Ba2GeO4 in Pna21 was studied in DFT (r2SCAN), where its electronic part of the relative permittivity at the r²SCAN level equals 3.45.
Within DFT (r2SCAN), La2(CN2)3 in C2/m, #12 is found to have an electronic part of the relative permittivity at the r²SCAN level of 4.20.
ScInS2 in P63/mmc, #194 was studied in DFT (r2SCAN), where its electronic part of the relative permittivity at the r²SCAN level equals 9.67.
Within DFT (r2SCAN), Cu2Cd2Zn5GeS10 in C2, #5 is found to have an electronic part of the relative permittivity at the r²SCAN level of 6.47.